First-principles data

When Ag_Mg in trigonal AgMgGaF6 (#163) (in the growth that favours it most) is calculated with r2SCAN with HSE06 band edges (remark: further charges may be stable), the formation energy (charge 0, Fermi level at VBM) is 0.47 eV, the formation energy (charge -1, Fermi level at VBM) is 2.13 eV and the formation energy (charge -3, Fermi level at VBM) is 11.10 eV.
We ran r2SCAN+SOC on n-type carriers in gamma-tristrontium tungstate and found that its Seebeck coefficient α for a doping density of 1e+18/cm³ at 600 K is -684 μV/K, its Seebeck coefficient α for a doping density of 1e+19/cm³ at 600 K is -486 μV/K, its Seebeck coefficient α for a doping density of 1e+20/cm³ at 600 K is -288 μV/K and its Seebeck coefficient α for a doping density of 1e+21/cm³ at 600 K is -87 μV/K.
We ran r2SCAN+rVV10 with HSE06 band edges on V_Si in monoclinic Nb2SiTe4 (#14) (remark: further charges may be stable) and found that its transition level ε(−/2−) measured from the VBM is 0.36 eV and its transition level ε(−/2−) measured down from the CBM is 0.01 eV.
When AgZnAlF6 (P-31c) (at 300 K) is calculated with DFT-r2SCAN, the median velocity of phonons carrying heat along the worst-conducting direction is 1.3 km s⁻¹ and the median relaxation time of heat-carrying phonons along the lowest-κ direction is 3.8 ps.
We ran DFT-r2SCAN on chalcopyrite cadmium silicon diarsenide and found that its rate of change of the top mode's frequency with pressure is 6.9 cm-1/GPa, its mode Grüneisen parameter of the highest-frequency phonon is 1.22, its lowest mode Grüneisen constant from 50 cm-1 upwards is -1.9 and its bulk modulus is 68 GPa.
We ran DFT-r2SCAN on ZnSe (zinc monoselenide) (+1.5% uniaxial strain along [001]) and found that its density is 5.252 g/cc, its mean nearest-neighbor separation is 2.457 angstrom, its shortest Zn–X distance (X in the first shell) is 2.457 angstrom, its longest Zn–X distance (X = first-shell neighbor) is 2.457 angstrom and its strain averaged over the two transverse directions is -0.544 %. In the lab, unstrained ZnSe (F-43m) shows a density of 5.27 g/cm³ (Irtran 4).
We ran DFT-r2SCAN on tetragonal MgWO4 (magnesium wolframate) (#88) and found that its effective mass of electrons is 1.40 m_e.
When sphalerite-type cadmium(II) selenide (carriers: holes) is calculated with full matrix elements in PBEsol, on HSE06's bands, the hole mobility calculated with full matrix elements is 52 cm²/Vs.
When Al vacancy in amorphous Al2O3 is calculated with DFT-HSE06 (remark: this method missed its lab check; a learned potential made the glass), the σ[ε_vert(-2→-3) − E_VBM] over sites is 0.54 eV and the σ[ε_vert(-3→-2) − E_VBM] over sites is 0.34 eV.
We ran r2SCAN with HSE06 band edges on O_i in rhombohedral Mg3TeO6 (magnesium orthotellurate) (#148) and found that its number of unpaired electrons (q = +2) is 0.00, its number of unpaired electrons (q = +1) is 1, its number of unpaired electrons (q = 0) is 0.00 and its number of unpaired electrons (q = -2) is 0.00.
We ran DFT-PBEsol on tetragonal WPtCd (#129) and found that its lowest Γ-point phonon frequency excluding acoustic modes (imaginary reported as negative) is 29.54 cm^-1.
When monoclinic Ti2Pd8Au (#12) is calculated with DFT-r2SCAN, the Im ε_inter at ħω = 0.5 eV is 85, the Im ε_inter at ħω = 0.75 eV is 48, the Im ε_inter at ħω = 1 eV is 42, the Im ε_inter at ħω = 1.25 eV is 38, the Im ε_inter at ħω = 1.5 eV is 36 and the Im ε_inter at ħω = 2 eV is 30.
We ran DFT-r2SCAN on hexagonal Ni6Ge2P (#189) and found that its stiffness coefficient c11 is 300 GPa, its stiffness coefficient c12 is 146 GPa, its stiffness coefficient c13 is 172 GPa, its stiffness coefficient c33 is 206 GPa and its stiffness coefficient c44 is 89.5 GPa.
When tetragonal Ag2MgZnAs2 (#115) is calculated with HSE12s, the lowest Γ-point phonon frequency excluding acoustic modes (imaginary reported as negative) is 31.63 cm^-1.
We ran DFT-PBEsol on rock-salt YN (Fm-3m) (+1% biaxial strain in the (001) plane) and found that its lowest Γ-point phonon frequency excluding acoustic modes (imaginary reported as negative) is 148.8 cm^-1.
We ran DFT-r2SCAN on ZrRh3Si2 (C2/m) and found that its ε1 at 633 nm is 3.2 and its ε″(633 nm) is 24.
We ran DFT-r2SCAN on Gd3Si5 on AlSb(001) and found that its interfacial energy is 0.50 J/m².
We ran DFT-r2SCAN on monoclinic Ba2AlAmO5 (#4) and found that its site-resolved magnetic moment (Am) is 5.27 μB.
We ran DFT-r2SCAN on hexagonal BaGa(BO3)F2 (#176) and found that its ⟨q_Bader⟩(Ba) is 1.72 e, its ⟨q_Bader⟩(Ga) is 2.03 e, its ⟨q_Bader⟩(B) is 2.42 e, its ⟨q_Bader⟩(O) is -1.51 e and its ⟨q_Bader⟩(F) is -0.82 e.
We ran r2SCAN+D3(BJ) on trigonal NbSnS2Se2 (#164) (+1% biaxial strain in the (0001) plane) and found that its lattice strain perpendicular to the (0001) planes is -0.698 %.
When orthorhombic Y2InPb3 (#65) is calculated with DFT-r2SCAN, the Im ε_inter at ħω = 0.5 eV is 90, the Im ε_inter at ħω = 0.75 eV is 75, the Im ε_inter at ħω = 1 eV is 47, the Im ε_inter at ħω = 1.25 eV is 33, the Im ε_inter at ħω = 1.5 eV is 27 and the Im ε_inter at ħω = 2 eV is 19.
When rhombohedral Ba8Sr6Ni (#148) is calculated with DFT-r2SCAN (remark: metallic, and in good metals electrons carry most of the heat), the bulk modulus divided by modulus of rigidity is 2.01, the longitudinal sound velocity is 2.34 km s⁻¹, the transverse wave speed cT is 1.28 km s⁻¹, the average sound velocity is 1.43 km s⁻¹, the θD is 109 K and the κph,min is 0.18 W m-1 K-1.
We ran r2SCAN+rVV10 on triclinic C16H32CoN2O16P4 (#2) and found that its energy above the convex hull is 71 meV/atom, its energy of cohesion is 4.64 eV atom⁻¹ and its density is 1.72 g/cc.
We ran DFT-r2SCAN on tetragonal Cu2HgO4 (#88) and found that its basal-plane hole effective mass is 5.1 m_e and its hole mass parallel to the c-axis is 2.7 m_e.